| Compound | Symmetry | Theory | Result |
|---|---|---|---|
| Fe10Co12AlIn | C2/m | r²SCAN | conventional cell volume (48 atoms) 564.1 Å³ |
| 2H-gallium antimonide | - | r2SCAN+D3(BJ) | conventional cell volume 113.4 Å³; number of atoms in the cell 4 |
| CeNiGeN | P4/nmm | r²SCAN | conventional cell volume (8 atoms) 122.8 Å³ |
| SrCaMgSe3 | C2/c | r²SCAN | conventional cell volume (24 atoms) 621.5 Å³; volume per atom 25.89 Å³ |
| paraelectric barium aluminate | - | r2SCAN+rVV10 | conventional cell volume (Z = 2) 206.4 Å³ |
| hexagonal tungsten trioxide | P6/mmm | LAK | conventional cell volume (Z = 3) 182.6 Å³ |
| Mg2Zn2S3Se | P3m1 | r²SCAN | conventional cell volume 175.7 Å³; number of atoms in the cell 8 |
| Mn2Zn2N | I4/mmm | PBE | conventional cell volume (10 atoms) 119.8 Å³ |
| AgIF6 | Fm-3m | r²SCAN | conventional cell volume (Z = 4) 682.9 Å³ |
| PdCu7 | Fm-3m | MACE-MPA-0 (machine-learned potential) | conventional cell volume (Z = 4) 401.2 Å³; volume per atom 12.54 Å³ |
| Na2BiOF5 | I4mm | LDA | conventional cell volume 274.6 Å³; number of atoms in the cell 18 |
| CrCoCu | Imm2 | PBEsol | conventional cell volume 64.14 Å³; number of formula units Z 2 |
| FeCoB2 | Pmc21 | SevenNet-l3i5 (machine-learned potential) | conventional cell volume 62.88 Å³; number of formula units Z 2; volume per atom 7.861 Å³ |
| CaZrO3 (calcium zirconate) | P3m1 | LDA | conventional cell volume (5 atoms) 60.27 Å³ |
| Be2Zn3CdSe2Te4 | C2 | PBEsol | conventional cell volume 597.2 Å³; number of formula units Z 2; volume per atom 24.88 Å³ |
| RbOH·2H2O | P4mm | r²SCAN | conventional cell volume 88.65 Å³; number of formula units Z 1; volume per atom 9.850 Å³ |
| NaLiMgGeO4 | Pc | r²SCAN | conventional cell volume 192.3 Å³; number of formula units Z 2 |
| CdSnN2 (cadmium tin nitride) | R-3m | MACE-MPA-0 (machine-learned potential) | conventional cell volume (hexagonal axes) 156.9 Å³; number of atoms in the cell 12 |
| ordered AlAs0.6Sb0.4 | R3m | HSE06 | conventional cell volume (hexagonal axes, 30 atoms) 762.3 Å³; volume per atom 25.41 Å³ |
| Ba2SrIn2As2P2 | Cm | HSE06 | conventional cell volume (18 atoms) 527.1 Å³ |
| Hg4SnPb3S4 | P3m1 | SCAN+rVV10 | conventional cell volume 326.7 Å³; number of atoms in the cell 12 |
| Na2Cu2ThTe4 | C2/m | r²SCAN | conventional cell volume (Z = 2) 512.5 Å³; volume per atom 28.47 Å³ |
| Ti2Rh2ZnGa | C2/m | PBEsol | conventional cell volume (Z = 2) 177.0 Å³; volume per atom 14.75 Å³ |
| CsPt2Hg3 | P6/mmm | r2SCAN+rVV10 | conventional cell volume (Z = 1) 150.2 Å³ |